Computed values

rhombohedral HfZrVSe6 (space group No. 146), lattice fixed to that of HfZrVS6
functional: PBEsol+DMFT
electronic specific-heat coefficient γ: 36.432 mJ/(mol K²)

trigonal molybdenum hemicarbide (Mo2C) (space group No. 164)
functional: PBEsol+DMFT
electronic specific-heat coefficient γ: 3.687 mJ/(mol K²)
experiment: Mo2C (α-Mo2C, orthorhombic, carbon ordered, Pbcn): Sommerfeld coefficient = 6.81 mJ/(mol K²)

Ti3In, thin film exposing the (10-10) face, ca. 10 Å thick, outermost indium exchanged for tin
functional: PBEsol+DMFT
electronic specific-heat coefficient γ: 20.664 mJ/(mol K²)

tetragonal CoNiCuAl3 (space group No. 99), (110)-oriented surface, d_slab = 6.1 Å
functional: PBEsol+DMFT
electronic specific-heat coefficient γ: 17.190 mJ/(mol K²)

Co2Pd3Pt4 (space group C2/m)
functional: PBEsol+DMFT
electronic specific-heat coefficient γ: 155.97 mJ/(mol K²)

monoclinic Cu4TiSiSe2Te4 (space group No. 8)
functional: PBEsol+DMFT
electronic specific-heat coefficient γ: 7.98 mJ/(mol K²)

tetragonal AgCuTl2Cl6 (space group No. 139)
functional: PBEsol+DMFT
electronic specific-heat coefficient γ: 6.14 mJ/(mol K²)

monoclinic Ca2Co3PdGe2P2 (space group No. 5)
functional: PBEsol+DMFT
electronic specific-heat coefficient γ: 37.90 mJ/(mol K²)